Computed values

crystal, space group, system, theory, remark, result
monoclinic Cu2NpS4Tl2, C2/m, -, DFT (r2SCAN), -, other spins edge below the valence band top 0.17 eV; other spins edge above the conduction band bottom 0.77 eV
orthorhombic K2LiP, Cmcm, -, r2SCAN+rVV10, -, electron density of states mass 0.24 m_e; effective density of conduction states at 300 K 2.9e+18 per cm³; distance to the next conduction band 0.56 eV; hole mass 3.7 m_e; hole density of states mass 4.8 m_e; effective density of valence states at 300 K 2.6e+20 per cm³
Y2RhSb, P21/m, -, DFT (r2SCAN), -, colour CIELAB (L*) 74; colour CIELAB (a*) 2; colour CIELAB (b*) 0.00; colour CIELAB (C*) 2
Cs3BaPb2Cl9, P-3m1, -, r2SCAN+rVV10, -, distance to the next valence band 1.36 eV
orthorhombic CaLiSb, Pnma, p-type carriers, r2SCAN + SOC, "The undoped crystal's own electrons and holes change the coefficient by 10 μV/K or more up to 10¹⁸ per cm³ at 900 K, and the second set's often at heavier doping and lower temperature too. Those values hang on the gap, and on giving electrons and holes the same relaxation time. r2SCAN usually makes a gap too narrow. HSE06 gives these bands a gap of 1.06 eV", "highest power factor over relaxation time (with a coefficient of at least 100 microvolt per K, 300 K) 2.4 ×10¹⁰ W/(m K² s)"
RbLaSe2, R-3m, at 300 K, r2SCAN+rVV10, -, median free path (heat carriers) 17 nm; median speed (heat carriers) 1.7 km/s; median lifetime (heat carriers) 9.5 ps
cubic CaCs2O6Pu, Fm-3m, -, DFT (r2SCAN), -, computed band gap 0.6 eV
trigonal CoTe2Tl, P-3m1, -, r2SCAN+rVV10, -, bulk modulus 55 GPa